| Compound | Space group | Theory | Result |
|---|---|---|---|
| hexagonal Nb4B2SnGe | P-6m2 | r2SCAN-L | cell volume V 126.0 Å³; number of formula units Z 1; volume per atom 15.75 Å³ |
| Ge3N4 | P31c | PET-MAD-S 1.6+D3(BJ) (machine-learned potential) | volume of the unit cell (28 atoms) 343.4 Å³ |
| cubic Cd2RuSc | Fm-3m | SevenNet-0 (machine-learned potential) | volume of the conventional unit cell 304.0 Å³; number of formula units Z 4 |
| hexagonal Rh3ScB2 | P6/mmm | PBEsol | unit-cell volume 74.24 Å³; number of formula units Z 1; volume per atom 12.37 Å³ |
| B2 VRu | Pm-3m | BLYP | volume of the conventional unit cell 28.27 Å³; number of atoms in the cell 2; volume per atom 14.13 Å³ |
| K2NaGaI4 | P2/m | PBEsol | unit cell volume 303.8 Å³; number of formula units Z 1 |
| orthorhombic AuNb6Ti | Amm2 | r2SCAN | volume of the unit cell 283.0 Å³; number of atoms in the cell 16 |
| BiSbAs | Cm | r2SCAN+rVV10 | volume of the unit cell 348.7 Å³; number of atoms in the cell 12 |